Calculated properties

With r2SCAN+rVV10, we obtain for Cl2 Cs1 I2 Lu1 (Cmcm) a density ρ of 3.94 g cm⁻³ and a crystal binding energy relative to isolated atoms of 3.78 eV atom⁻¹.
Calculations on H2 Pd2 Rb1 (I4/mmm) with r²SCAN yield a density ρ of 5.86 g cm⁻³, a crystal binding energy relative to isolated atoms of 2.93 eV atom⁻¹ and a total DOS at the Fermi energy of 0.162 per eV per atom.
With r²SCAN, we obtain for Li2TiSiO5 (lithium titanium silicate) (P4/nmm) a density ρ of 3.11 g cm⁻³, a formation energy with respect to competing phases of -16 meV per atom and a crystal binding energy relative to isolated atoms of 5.92 eV atom⁻¹.
With r²SCAN, we obtain for Co3 Ir1 Ta1 (Cmmm) a density ρ of 14.38 g cm⁻³, a crystal binding energy relative to isolated atoms of 6.06 eV atom⁻¹ and a total DOS at the Fermi energy of 0.57 per eV per atom.
Calculations on Ca2Fe2O5 (dicalcium ferrite) (Ima2) with PBE yield a density ρ of 3.99 g cm⁻³, a formation energy with respect to competing phases of -45 meV per atom and a crystal binding energy relative to isolated atoms of 5.33 eV atom⁻¹. Experiment gives Ca2Fe2O5 (srebrodolskite, Pnma) a density of 4.03 g/cm³ (calculated from X-ray cell).
With r²SCAN, we obtain for Na2 Tl1 (P-3m1) a density ρ of 4.92 g cm⁻³, a formation energy with respect to competing phases of 34 meV per atom, a crystal binding energy relative to isolated atoms of 1.52 eV atom⁻¹ and a total DOS at the Fermi energy of 0.50 per eV per atom.
With r²SCAN, we obtain for Ba1 P2 Pd2 (I4/mmm) a density ρ of 6.49 g cm⁻³, a formation energy with respect to competing phases of 67 meV per atom, a crystal binding energy relative to isolated atoms of 4.24 eV atom⁻¹ and a total DOS at the Fermi energy of 0.62 per eV per atom.
With r²SCAN, we obtain for Nb5 Se4 (I4/m) a density ρ of 7.60 g cm⁻³, a formation energy with respect to competing phases of 12 meV per atom, a crystal binding energy relative to isolated atoms of 5.50 eV atom⁻¹ and a total DOS at the Fermi energy of 0.54 per eV per atom.
Calculations on Al1 Ge1 Li1 Se4 (I222) with r2SCAN+rVV10 yield a density ρ of 3.96 g cm⁻³, a formation energy with respect to competing phases of 69 meV per atom and a crystal binding energy relative to isolated atoms of 3.66 eV atom⁻¹.
Calculations on F6 Fe1 Mg1 (P4_2nm) with r2SCAN+U yield a density ρ of 3.30 g cm⁻³ and a formation energy with respect to competing phases of 44 meV per atom.
With r²SCAN, we obtain for Cu3 O12 Pb4 Ru1 (R3) a density ρ of 8.79 g cm⁻³, a formation energy with respect to competing phases of 63 meV per atom, a crystal binding energy relative to isolated atoms of 4.09 eV atom⁻¹ and a total DOS at the Fermi energy of 0.33 per eV per atom.
Calculations on Fe3O4 (C2/m) with r2SCAN+U yield a density ρ of 5.11 g cm⁻³ and a formation energy with respect to competing phases of 77 meV per atom. Experimentally, Fe3O4 (magnetite, Fd-3m) has a density of 5.17 g/cm³.
With r2SCAN+rVV10, we obtain for Au1 K3 S3 (P4_2/mnm) a density ρ of 3.34 g cm⁻³, a formation energy with respect to competing phases of 89 meV per atom and a crystal binding energy relative to isolated atoms of 3.17 eV atom⁻¹.
With r²SCAN, we obtain for RbAgHfF6 (Cmcm) a density ρ of 5.58 g cm⁻³, a formation energy with respect to competing phases of 45 meV per atom and a crystal binding energy relative to isolated atoms of 4.91 eV atom⁻¹.
With r2SCAN+rVV10, we obtain for C2 F2 Gd4 O1 (P-3m1) a density ρ of 8.15 g cm⁻³, a crystal binding energy relative to isolated atoms of 6.36 eV atom⁻¹ and a total DOS at the Fermi energy of 0.03 per eV per atom.
Calculations on As1 Na1 O5 Ti1 (P2_1/c) with r²SCAN yield a density ρ of 3.89 g cm⁻³, a formation energy with respect to competing phases of -32 meV per atom and a crystal binding energy relative to isolated atoms of 5.17 eV atom⁻¹.